DFT results

[r²SCAN+rVV10] In4SbTe3 (space group I4/mmm), species: O2: energy liberated on incorporation of O2 = 5.83 eV per molecule, gravimetric O2 uptake in the first step = 2.5 %